First-principles data

When n-type carriers in MgRuSn4 in I4/mcm, No. 140 is calculated with HSE06 + SOC, the max. power factor/τ (T = 300 K) is 6.3 ×10¹⁰ W/(m K² s), the max. power factor/τ (T = 600 K) is 6.2 ×10¹⁰ W/(m K² s) and the max. power factor/τ (T = 900 K) is 4.4 ×10¹⁰ W/(m K² s). We ran HSE06 + SOC on n-type carriers in iridarsenite (iridium diarsenide) and found that its max. power factor/τ (T = 300 K) is 15 ×10¹⁰ W/(m K² s), its max. power factor/τ (T = 600 K) is 43 ×10¹⁰ W/(m K² s) and its max. power factor/τ (T = 900 K) is 67 ×10¹⁰ W/(m K² s). When n-type carriers in Cu2InAlSe3S in P1, No. 1 is calculated with r2SCAN + SOC (remark: The undoped crystal's own electrons and holes change the coefficient by 10 μV/K or more up to 10¹⁸ per cm³ at 900 K, and the second set's often at heavier doping and lower temperature too. Those values hang on the gap, and on giving electrons and holes the same relaxation time. r2SCAN usually makes a gap too narrow. HSE06 gives these bands a gap of 1.55 eV), the (S²σ/τ)_max at T = 900 K subject to abs(S) ≥ 100 μV/K is 7.0 ×10¹⁰ W/(m K² s). We ran HSE06 + SOC on p-type conduction in CaSn2O5 in Cmcm, No. 63 and found that its max. power factor/τ (T = 300 K) is 16 ×10¹⁰ W/(m K² s). We ran HSE06 on n-type carriers in TlPrTe2 in R-3m, No. 166 and found that its max. power factor/τ (T = 300 K) is 19 ×10¹⁰ W/(m K² s), its max. power factor/τ (T = 600 K) is 48 ×10¹⁰ W/(m K² s) and its max. power factor/τ (T = 900 K) is 73 ×10¹⁰ W/(m K² s). When n-type carriers in lithium hexafluorobismuthate in R-3, No. 148 is calculated with r2SCAN + SOC, the max. power factor/τ (T = 300 K) is 4.4 ×10¹⁰ W/(m K² s), the max. power factor/τ (T = 600 K) is 11 ×10¹⁰ W/(m K² s) and the max. power factor/τ (T = 900 K) is 17 ×10¹⁰ W/(m K² s). We ran HSE06 + SOC on n-type carriers in InGaTe3 in Cc, No. 9 and found that its max. power factor/τ (T = 300 K) is 12 ×10¹⁰ W/(m K² s), its max. power factor/τ (T = 600 K) is 35 ×10¹⁰ W/(m K² s) and its max. power factor/τ (T = 900 K) is 64 ×10¹⁰ W/(m K² s). We ran HSE06 + SOC on electrons in hexagonal WSi2 in P6222 and found that its (S²σ/τ)_max at T = 300 K subject to abs(S) ≥ 100 μV/K is 19 ×10¹⁰ W/(m K² s). We ran r2SCAN + SOC on electrons in Sr2NbO3N in Cmcm (remark: The undoped crystal's own electrons and holes change the coefficient by 10 μV/K or more up to 10¹⁸ per cm³ at 900 K, and the second set's often at heavier doping and lower temperature too. Those values hang on the gap, and on giving electrons and holes the same relaxation time. r2SCAN usually makes a gap too narrow. HSE06 gives these bands a gap of 1.52 eV) and found that its max. power factor/τ (T = 300 K) is 9.5 ×10¹⁰ W/(m K² s), its max. power factor/τ (T = 600 K) is 18 ×10¹⁰ W/(m K² s) and its max. power factor/τ (T = 900 K) is 26 ×10¹⁰ W/(m K² s). We ran HSE06 + SOC on p-type conduction in Ba3Sc2O5Se in P4/mmm, No. 123 and found that its max. power factor/τ (T = 300 K) is 5.1 ×10¹⁰ W/(m K² s), its max. power factor/τ (T = 600 K) is 19 ×10¹⁰ W/(m K² s) and its max. power factor/τ (T = 900 K) is 32 ×10¹⁰ W/(m K² s). When holes in MgHg2CdSe4 in I-42m is calculated with r2SCAN + SOC (remark: The undoped crystal's own electrons and holes change the coefficient by 10 μV/K or more up to 10¹⁸ per cm³ at 600 K and up to 10¹⁹ at 900 K, and the second set's often at heavier doping and lower temperature too. Those values, of which some even have their sign reversed, hang on the gap, and on giving electrons and holes the same relaxation time. r2SCAN usually makes a gap too narrow. HSE06 gives these bands a gap of 1.03 eV), the max. power factor/τ (T = 300 K) is 8.0 ×10¹⁰ W/(m K² s), the max. power factor/τ (T = 600 K) is 29 ×10¹⁰ W/(m K² s) and the max. power factor/τ (T = 900 K) is 52 ×10¹⁰ W/(m K² s). We ran HSE06 + SOC on holes in SrGa2Te4 in I422 and found that its (S²σ/τ)_max at T = 300 K subject to abs(S) ≥ 100 μV/K is 4.3 ×10¹⁰ W/(m K² s) and its (S²σ/τ)_max at T = 600 K subject to abs(S) ≥ 100 μV/K is 14 ×10¹⁰ W/(m K² s). When n-type carriers in alpha-Na2PtO3 is calculated with HSE06 + SOC, the max. power factor/τ (T = 300 K) is 9.9 ×10¹⁰ W/(m K² s), the max. power factor/τ (T = 600 K) is 21 ×10¹⁰ W/(m K² s) and the max. power factor/τ (T = 900 K) is 26 ×10¹⁰ W/(m K² s). We ran r2SCAN + SOC on p-type conduction in HgCd2Se2S in Cmc21, No. 36 (remark: The undoped crystal's own electrons and holes change the coefficient by 10 μV/K or more up to 10¹⁸ per cm³ at 600 K and up to 10¹⁹ at 900 K, and the second set's often at heavier doping and lower temperature too. Those values, of which some even have their sign reversed, hang on the gap, and on giving electrons and holes the same relaxation time. r2SCAN usually makes a gap too narrow. HSE06 gives these bands a gap of 1.11 eV) and found that its (S²σ/τ)_max at T = 300 K subject to abs(S) ≥ 100 μV/K is 5.6 ×10¹⁰ W/(m K² s). When p-type conduction in AgRhS2 in P21/m, No. 11 is calculated with r2SCAN + SOC (remark: The undoped crystal's own electrons and holes change the coefficient by 10 μV/K or more up to 10¹⁸ per cm³ at 600 K and up to 10¹⁹ at 900 K, and the second set's often at heavier doping and lower temperature too. Those values, of which some even have their sign reversed, hang on the gap, and on giving electrons and holes the same relaxation time. r2SCAN usually makes a gap too narrow. HSE06 gives these bands a gap of 1.62 eV), the max. power factor/τ (T = 300 K) is 24 ×10¹⁰ W/(m K² s), the max. power factor/τ (T = 600 K) is 52 ×10¹⁰ W/(m K² s) and the max. power factor/τ (T = 900 K) is 71 ×10¹⁰ W/(m K² s). We ran r2SCAN + SOC on electrons in CaTiGeO5 in C2/c and found that its (S²σ/τ)_max at T = 300 K subject to abs(S) ≥ 100 μV/K is 5.5 ×10¹⁰ W/(m K² s). We ran HSE06 + SOC on p-type conduction in ScSe2 in C2/m, No. 12 and found that its max. power factor/τ (T = 300 K) is 4.8 ×10¹⁰ W/(m K² s), its max. power factor/τ (T = 600 K) is 17 ×10¹⁰ W/(m K² s) and its max. power factor/τ (T = 900 K) is 35 ×10¹⁰ W/(m K² s). When n-type carriers in rubidium hexafluoroplatinate(IV) in P-3m1, No. 164 is calculated with r2SCAN + SOC (remark: The electrons are so heavy that they may hop rather than move in bands, which the calculation assumes), the max. power factor/τ (T = 300 K) is 17 ×10¹⁰ W/(m K² s), the max. power factor/τ (T = 600 K) is 15 ×10¹⁰ W/(m K² s) and the max. power factor/τ (T = 900 K) is 13 ×10¹⁰ W/(m K² s). We ran r2SCAN + SOC on n-type carriers in Ba3SnP3 in P21/c, No. 14 (remark: The undoped crystal's own electrons and holes change the coefficient by 10 μV/K or more up to 10¹⁸ per cm³ at 900 K, and the second set's often at heavier doping and lower temperature too. Those values hang on the gap, and on giving electrons and holes the same relaxation time. r2SCAN usually makes a gap too narrow. HSE06 gives these bands a gap of 1.37 eV) and found that its max. power factor/τ (T = 300 K) is 6.6 ×10¹⁰ W/(m K² s), its max. power factor/τ (T = 600 K) is 13 ×10¹⁰ W/(m K² s) and its max. power factor/τ (T = 900 K) is 17 ×10¹⁰ W/(m K² s). When p-type conduction in rhenium ditelluride in P-1, No. 2 is calculated with r2SCAN + SOC (remark: The undoped crystal's own electrons and holes change the coefficient by 10 μV/K or more up to 10¹⁹ per cm³ at 600 K and up to 10²⁰ at 900 K, and the second set's often at heavier doping and lower temperature too. Those values hang on the gap, and on giving electrons and holes the same relaxation time. r2SCAN usually makes a gap too narrow. HSE06 gives these bands a gap of 0.81 eV), the max. power factor/τ (T = 300 K) is 10 ×10¹⁰ W/(m K² s), the max. power factor/τ (T = 600 K) is 20 ×10¹⁰ W/(m K² s) and the max. power factor/τ (T = 900 K) is 27 ×10¹⁰ W/(m K² s). When electrons in C16H12Ag2N8 in P-1 is calculated with r2SCAN + SOC (remark: The electrons are so heavy that they may hop rather than move in bands, which the calculation assumes), the max. power factor/τ (T = 300 K) is 2.6 ×10¹⁰ W/(m K² s), the max. power factor/τ (T = 600 K) is 1.8 ×10¹⁰ W/(m K² s) and the max. power factor/τ (T = 900 K) is 1.2 ×10¹⁰ W/(m K² s). We ran HSE06 + SOC on n-type carriers in LiCaGaF6 in P-31c, No. 163 and found that its max. power factor/τ (T = 300 K) is 3.1 ×10¹⁰ W/(m K² s). We ran r2SCAN + SOC on electrons in CaAg2F8 in I422 and found that its max. power factor/τ (T = 300 K) is 17 ×10¹⁰ W/(m K² s), its max. power factor/τ (T = 600 K) is 24 ×10¹⁰ W/(m K² s) and its max. power factor/τ (T = 900 K) is 23 ×10¹⁰ W/(m K² s). When p-type conduction in BaCaAl4O8 in P-31m, No. 162 is calculated with r2SCAN + SOC, the max. power factor/τ (T = 300 K) is 13 ×10¹⁰ W/(m K² s), the max. power factor/τ (T = 600 K) is 20 ×10¹⁰ W/(m K² s) and the max. power factor/τ (T = 900 K) is 22 ×10¹⁰ W/(m K² s).